Simulation summary

blossite (Cu2V2O7) by DFT-r2SCAN → total spin moment per formula unit 0.00 μB
BaCrPu2N4 in Cmcm by DFT-r2SCAN → total spin moment per formula unit 12.0 μB
Sc8C2N3 in C2/m by DFT-r2SCAN → total spin moment per formula unit 0.00 μB
Y3AsS3 in Pm-3m by DFT-r2SCAN → total spin moment per formula unit 0.00 μB
SrScSi in P4/nmm by DFT-PBEsol → total spin moment per formula unit 0.00 μB
VPd5Cu4 in P4/mmm by DFT-r2SCAN (remark: another spin order may be lower) → total spin moment per formula unit 1.86 μB
NaBaSb in P-62m by BEEF-vdW → total spin moment per formula unit 0.00 μB
CoPd in P3m1 by optB88-vdW (remark: another spin order may be lower) → total spin moment per formula unit 2.02 μB
AcOI in P4/nmm by r2SCAN+rVV10 → total spin moment per formula unit 0.00 μB
alpha-ZrSi in Pnma by DFT-r2SCAN → total spin moment per formula unit 0.00 μB
MnFeNi2 in C2/m by AM05 (remark: not the ground state) → total spin moment per formula unit 5.57 μB
Hg2CdF4 in R-3m by DFT-PBE → total spin moment per formula unit 0.00 μB
CuI in P-3m1 by r2SCAN+rVV10 → total spin moment per formula unit 0.00 μB
BaIrPtO6 in P312 by DFT-r2SCAN (remark: other calculations of this phase find no net moment) → total spin moment per formula unit 2.99 μB
HfRh2 in Pnma by DFT-r2SCAN → total spin moment per formula unit 0.00 μB
CaYFe2O5 in P4/mmm by OFR2 (remark: another spin order may be lower) → total spin moment per formula unit 7.49 μB
K2NpZr2S6 in C2/m by r2SCAN+rVV10 → total spin moment per formula unit 0.00 μB
Cs4IrO4 in C2/m by DFT-HSE06 (remark: doubtful: the run may have ended in a false, metastable or unconverged electronic or spin state; other calculations of this phase find no net moment) → total spin moment per formula unit 1.00 μB
NaReCl6 in R-3 by DFT-r2SCAN (remark: another spin order may be lower) → total spin moment per formula unit 2.0 μB
LuScAl2O6 in Pmc2_1 by DFT-PBE → total spin moment per formula unit 0.00 μB
Ni2Mn3O8 in R-3m by r2SCAN+U → total spin moment per formula unit 0.00 μB
CrRuP in Pnma by DFT-r2SCAN → total spin moment per formula unit 0.00 μB
SrLaZnRuO6 in Pc by DFT-HSE06 → total spin moment per formula unit 0.00 μB
MnSi2Bi in P-1 by r2SCAN+rVV10 → total spin moment per formula unit 0.00 μB
CuAu3F8 in C2/m by r2SCAN+rVV10 → total spin moment per formula unit 0.00 μB
Ti2Pt6B in Fm-3m by GAM (remark: another spin order may be lower) → total spin moment per formula unit 2.77 μB
Li3AuO3 in P4_2/mnm by DFT-r2SCAN → total spin moment per formula unit 0.00 μB
Ag2S in Cmcm by DFT-r2SCAN → total spin moment per formula unit 0.00 μB
Co2MnMoO8 in C2/m by DFT-r2SCAN (remark: another spin order may be lower) → total spin moment per formula unit 5.00 μB
LiTi3O6 in Cm by AM05 → total spin moment per formula unit 0.85 μB
MnGeN2 in I-42d by DFT-r2SCAN → total spin moment per formula unit 0.00 μB
RuScAl2O6 in R3 by revPBE (remark: another spin order may be lower) → total spin moment per formula unit 1.00 μB